## cubic Y₂MnTe₄ (Fd3̄m)
r2SCAN+rVV10 results
bulk modulus: 46 GPa

## Ti2PtC (R-3m)
r²SCAN results
bulk modulus: 211 GPa

## monoclinic Se₈S (C2)
r²SCAN results
bulk modulus: 13 GPa

## tetragonal FePdAgAu (P4mm)
r²SCAN results
bulk modulus: 144 GPa

## monoclinic BaAl₂Cl₈ (P2/c)
r2SCAN+rVV10 results
bulk modulus: 12 GPa

## PbZnB2O5 (C2)
r2SCAN+rVV10 results
bulk modulus: 66 GPa

## Gd2Ni2O5 (P4/mmm)
r2SCAN+U results
bulk modulus: 149 GPa

## Ca3ZnN2O (P4/mmm)
MACE-MPA-0+D3(BJ) (machine-learned potential) results
bulk modulus: 85 GPa

## hexagonal PrCdGa (P6̄2m)
r²SCAN results
bulk modulus: 66 GPa

## monoclinic Mg₂Ag₂Ga (C2/m)
r²SCAN results
bulk modulus: 70 GPa

## cubic U₄Tc₇Si₆ (Im3̄m)
r²SCAN results
bulk modulus: 183 GPa

## orthorhombic Ir₂S₃ (Pbcn)
r²SCAN results
bulk modulus: 191 GPa